{"compound": "RhInGa", "space_group": "P-62m", "method": "r²SCAN", "magnitude of e²qQ/h at the Ga site [MHz]": 21.1, "max. NQR freq. (Ga) [MHz]": 10.5}
{"compound": "BaLaON", "space_group": "Pmc21", "method": "r²SCAN", "magnitude of e²qQ/h at the La site [MHz]": 39.7, "max. NQR freq. (La) [MHz]": 7.60, "principal EFG component V_zz at the O site [×10²¹ V/m²]": -0.56, "quadrupole asymmetry parameter for oxygen": 0.73, "magnitude of e²qQ/h at the O site [MHz]": 0.346, "max. NQR freq. (O) [MHz]": 0.096}